With DFT (r2SCAN), we obtain for BaAu4Al8Si in P4mm an imaginary part of the dielectric constant due to interband transitions at 3 eV of 17 and an imaginary part of the dielectric constant due to interband transitions at 5 eV of 7.2.
Calculations on YAu5Al2 in Immm with DFT (r2SCAN) yield an imaginary part of the dielectric constant due to interband transitions at 0.5 eV of 78, an imaginary part of the dielectric constant due to interband transitions at 0.75 eV of 72, an imaginary part of the dielectric constant due to interband transitions at 1 eV of 44, an imaginary part of the dielectric constant due to interband transitions at 1.25 eV of 33, an imaginary part of the dielectric constant due to interband transitions at 1.5 eV of 28 and an imaginary part of the dielectric constant due to interband transitions at 2 eV of 14.
Calculations on L12 ScPd3 in Pm-3m with DFT (r2SCAN) yield an imaginary part of the dielectric constant due to interband transitions at 3 eV of 11 and an imaginary part of the dielectric constant due to interband transitions at 5 eV of 7.2.
Calculations on Ni2CuAgN in P4/mmm with DFT (r2SCAN) yield an imaginary part of the dielectric constant due to interband transitions at 3 eV of 7.9 and an imaginary part of the dielectric constant due to interband transitions at 5 eV of 7.5.
Calculations on Sr2AgSi in R3m with r2SCAN+rVV10 yield an imaginary part of the dielectric constant due to interband transitions at 0.5 eV of 28, an imaginary part of the dielectric constant due to interband transitions at 0.75 eV of 20, an imaginary part of the dielectric constant due to interband transitions at 1 eV of 14, an imaginary part of the dielectric constant due to interband transitions at 1.25 eV of 20, an imaginary part of the dielectric constant due to interband transitions at 1.5 eV of 12 and an imaginary part of the dielectric constant due to interband transitions at 2 eV of 8.4.
With DFT (r2SCAN), we obtain for Ti3Ir2Si3 in Cmcm an imaginary part of the dielectric constant due to interband transitions at 3 eV of 15 and an imaginary part of the dielectric constant due to interband transitions at 5 eV of 11.
With DFT (r2SCAN), we obtain for AgZnGa3 in Cmcm an imaginary part of the dielectric constant due to interband transitions at 3 eV of 12 and an imaginary part of the dielectric constant due to interband transitions at 5 eV of 3.1.
Calculations on Ta3AsS3 in P6_3/m with DFT (r2SCAN) yield an imaginary part of the dielectric constant due to interband transitions at 3 eV of 9.2 and an imaginary part of the dielectric constant due to interband transitions at 5 eV of 8.7.
Calculations on Li2ZnSn in Fm-3m with DFT (r2SCAN) yield an imaginary part of the dielectric constant due to interband transitions at 0.5 eV of 41, an imaginary part of the dielectric constant due to interband transitions at 0.75 eV of 22, an imaginary part of the dielectric constant due to interband transitions at 1 eV of 23, an imaginary part of the dielectric constant due to interband transitions at 1.25 eV of 14, an imaginary part of the dielectric constant due to interband transitions at 1.5 eV of 13 and an imaginary part of the dielectric constant due to interband transitions at 2 eV of 50.
Calculations on NdSbTe in P4/nmm with r2SCAN+rVV10 yield an imaginary part of the dielectric constant due to interband transitions at 3 eV of 11 and an imaginary part of the dielectric constant due to interband transitions at 5 eV of 13.
With DFT (r2SCAN), we obtain for Mo3B2 in P4/mbm an imaginary part of the dielectric constant due to interband transitions at 0.5 eV of 120, an imaginary part of the dielectric constant due to interband transitions at 0.75 eV of 74, an imaginary part of the dielectric constant due to interband transitions at 1 eV of 45, an imaginary part of the dielectric constant due to interband transitions at 1.25 eV of 46, an imaginary part of the dielectric constant due to interband transitions at 1.5 eV of 42 and an imaginary part of the dielectric constant due to interband transitions at 2 eV of 23.
With DFT (r2SCAN), we obtain for AgIn4Ga in I4/mcm an imaginary part of the dielectric constant due to interband transitions at 3 eV of 6.5 and an imaginary part of the dielectric constant due to interband transitions at 5 eV of 1.5.